- tetragonal Zr6MnZn5 [No. 123]: r2SCAN meta-GGA theoretical density 6.98 g/cm^3, E_compound − E_competing phases 26 meV per atom, crystal binding energy relative to isolated atoms 3.99 eV per atom, D(EF) 0.42 per eV per atom
- monoclinic Ba2Sr2NiCu4Ga [No. 11]: r2SCAN meta-GGA theoretical density 5.04 g/cm^3, E_compound − E_competing phases 80 meV per atom, crystal binding energy relative to isolated atoms 3.15 eV per atom, D(EF) 0.52 per eV per atom
- tetragonal MnAl3 [No. 139]: r2SCAN meta-GGA theoretical density 3.92 g/cm^3, E_compound − E_competing phases 4 meV per atom, crystal binding energy relative to isolated atoms 3.72 eV per atom, D(EF) 0.40 per eV per atom; vs experimental value: MnAl3 (phase not stated): density = 3.896 g/cm³ (X-ray)
- amorphous Ge5Te66Se29: r²SCAN+rVV10 density (d) 5.296 g/cm^3, Young's modulus E 17.843 GPa, ⟨CN⟩ 2.267, mean nearest-neighbour bond distance 2.674 Å, E_form 0.071 eV per atom
- rhombohedral NdIrCl [No. 166]: rev-vdW-DF2 theoretical density 8.08 g/cm^3, E_compound − E_competing phases 51 meV per atom, D(EF) 0.34 per eV per atom
- hexagonal divanadium phosphide (V2P) [No. 189]: r2SCAN meta-GGA theoretical density 5.90 g/cm^3, E_compound − E_competing phases 25 meV per atom, crystal binding energy relative to isolated atoms 5.09 eV per atom, D(EF) 0.35 per eV per atom
- amorphous Sb20Te80 (at.%): a learned potential mass per unit volume 6.080 g/cm^3, atomic density 28.958 atoms/nm³, ⟨r⟩ 3.066
- rhombohedral RbZr4O2N3 [No. 166]: r2SCAN meta-GGA theoretical density 6.55 g/cm^3, E_compound − E_competing phases 78 meV per atom, crystal binding energy relative to isolated atoms 6.57 eV per atom, D(EF) 0.25 per eV per atom
- Ba3Rh [P-31m]: r²SCAN+rVV10 theoretical density 4.44 g/cm^3, crystal binding energy relative to isolated atoms 3.31 eV per atom
- Zn2InPN4 [Pmn21]: r2SCAN meta-GGA theoretical density 6.00 g/cm^3, E_compound − E_competing phases -24 meV per atom, crystal binding energy relative to isolated atoms 3.93 eV per atom
- rhombohedral Zn3PoO6 [No. 146]: r2SCAN meta-GGA theoretical density 7.35 g/cm^3, E_compound − E_competing phases 74 meV per atom, crystal binding energy relative to isolated atoms 3.60 eV per atom
- MgSb2Se4 [R-3m]: r²SCAN+rVV10 theoretical density 5.43 g/cm^3, E_compound − E_competing phases 29 meV per atom, crystal binding energy relative to isolated atoms 3.20 eV per atom
- orthorhombic La3S4Br [No. 62]: r²SCAN+rVV10 theoretical density 5.02 g/cm^3, E_compound − E_competing phases 34 meV per atom, crystal binding energy relative to isolated atoms 5.78 eV per atom
- orthorhombic CuPdAg4 [No. 47]: r2SCAN meta-GGA theoretical density 10.46 g/cm^3, mean nearest-neighbour distance 2.779 Å, unit cell dimension a 2.851 Å, cell length b 3.901 Å, lattice parameter c 8.581 Å, average of the 12 shortest interatomic distances from the Cu site 2.799 Å
- monoclinic NaLi3H4Se4 [No. 5]: r2SCAN meta-GGA theoretical density 2.553 g/cm^3, mean nearest-neighbour distance 1.870 Å, unit cell dimension a 14.12 Å, cell length b 5.930 Å, lattice parameter c 6.018 Å, lattice parameter β (conventional cell) 110.1 degrees
- CoAl2Ta3O6F12 [P-3], no spin: r²SCAN+rVV10 theoretical density 5.72 g/cm^3, crystal binding energy relative to isolated atoms 5.95 eV per atom
- orthorhombic SrCa2 [No. 71]: r2SCAN meta-GGA theoretical density 1.96 g/cm^3, E_compound − E_competing phases 21 meV per atom
- rhombohedral manganese selenate (MnSeO4) [No. 148]: r²SCAN+U+rVV10 theoretical density 4.14 g/cm^3, E_compound − E_competing phases 177 meV per atom; vs experimental value: MnSeO4 (α, NiSO4 type, Cmcm): density = 4.175 g/cm³ (X-ray density)
- amorphous Ge19Se72S9: r²SCAN+rVV10 (remark: a learned potential made the glass) mass per unit volume 4.00 g/cm^3
- rhombohedral CdHgZn5S7 [No. 160]: r2SCAN meta-GGA theoretical density 4.839 g/cm^3, mean nearest-neighbour distance 2.356 Å, unit cell dimension a 3.895 Å, lattice parameter c 67.74 Å, average of the 4 shortest interatomic distances from the S site 2.400 Å
- monoclinic Al4SnO8 [No. 12]: r2SCAN meta-GGA theoretical density 4.29 g/cm^3, E_compound − E_competing phases 37 meV per atom, crystal binding energy relative to isolated atoms 6.04 eV per atom
- orthorhombic SnGe2Si [No. 33]: r2SCAN meta-GGA theoretical density 4.92 g/cm^3, E_compound − E_competing phases 48 meV per atom, crystal binding energy relative to isolated atoms 3.87 eV per atom
- ilmenite-type zinc metagermanate [No. 148]: r²SCAN+rVV10 theoretical density 6.30 g/cm^3, E_compound − E_competing phases 13 meV per atom, crystal binding energy relative to isolated atoms 4.65 eV per atom
- orthorhombic Cu2PtNiAl4 [No. 47]: r2SCAN meta-GGA theoretical density 7.796 g/cm^3, mean nearest-neighbour distance 2.545 Å